chromium(IV) oxide (CrO2) (space group Pnma); r²SCAN+U; cell volume V (12 atoms): 124.9 Å³
body-centered cubic elemental gallium (space group Im-3m); r²SCAN+D3(BJ); unit-cell volume: 35.50 Å³; number of atoms in the cell: 2
Mg-Pt-Rh compound Mg4PtRh (space group Cmmm); PET-OMat-S (machine-learned potential); cell volume: 210.6 Å³; number of atoms in the cell: 12
SrCrSi2O6 (space group P-1); r²SCAN+rVV10; volume of the unit cell: 266.2 Å³; number of atoms in the cell: 20
defect chalcopyrite cadmium gallium sulfide; BLYP; conventional cell volume: 352.4 Å³; number of formula units Z: 2
SrCrNiP2 (strontium chromium nickel phosphide) (space group I-4m2); PBEsol; volume of the unit cell (Z = 2): 166.5 Å³
InAl3SbAs3 (space group Pm); HSE06; unit-cell volume: 206.0 Å³; number of atoms in the cell: 8; volume per atom: 25.75 Å³
Al2RuFeO6 (aluminum ruthenium iron oxide) (space group R3); PET-OMat-S (machine-learned potential); unit cell volume (hexagonal axes, 30 atoms): 296.0 Å³
Nowotny–Juza LiCdAs; PBEsol+D3; volume of the conventional unit cell: 237.4 Å³; number of atoms in the cell: 12; volume per atom: 19.78 Å³
tellurium (Te) (space group P4/mmm); PBEsol; volume of the unit cell (1 atom): 31.26 Å³; volume per atom: 31.26 Å³
Y2NiPdAs2 (yttrium nickel palladium arsenide) (space group Pmc21); PBEsol; cell volume V (12 atoms): 222.5 Å³
dipotassium hexafluorostannate (K2SnF6) (space group P-3m1); r²SCAN; unit cell volume: 137.2 Å³; number of formula units Z: 1; volume per atom: 15.24 Å³
In2TeS4 (space group Pnna); r²SCAN+rVV10; cell volume V (28 atoms): 874.2 Å³
(S2)(AsCl3) (space group P-1); rev-vdW-DF2; conventional cell volume (Z = 2): 348.8 Å³; volume per atom: 29.07 Å³
Na3Tl3SrI8 (space group R-3m); r²SCAN+rVV10; cell volume V (hexagonal axes): 1786 Å³; number of atoms in the cell: 45; volume per atom: 39.69 Å³
NaLaSn2O6 (sodium lanthanum tin oxide) (space group I-42m); BLYP; unit-cell volume (20 atoms): 282.8 Å³
Ti-Rh-Ga compound TiRh5Ga4 (space group P4/mmm); r²SCAN; unit cell volume: 137.8 Å³; number of atoms in the cell: 10; volume per atom: 13.78 Å³
MgNb2O4 (magnesium niobium oxide) (space group Pbcm); HSE06; unit cell volume: 314.4 Å³; number of formula units Z: 4; volume per atom: 11.23 Å³
WMoGeSi3 (space group Amm2); WC; unit cell volume (12 atoms): 165.5 Å³; volume per atom: 13.79 Å³
Sc-Pt-Al compound Sc6PtAl2 (space group P-62m); r²SCAN; unit cell volume (Z = 1): 194.1 Å³
LuNi4P2 (space group P42/mnm); r²SCAN; volume of the conventional unit cell (Z = 2): 173.3 Å³
ZrSiC2 (space group P63mc); PET-OMat-S (machine-learned potential); conventional cell volume (8 atoms): 108.7 Å³
Ge2Ga2Se5 (space group P-3m1); LDA; cell volume V: 186.7 Å³; number of atoms in the cell: 9
Ti-Ni-Ga compound TiNi4Ga3 (space group I4/mmm); BEEF-vdW; conventional cell volume (Z = 2): 203.9 Å³